[GGA-PBEsol] Cu2ZnCdGa2S6 (P1), -1.2% biaxial strain in the (001) plane: mean electron effective mass = 0.12 electron masses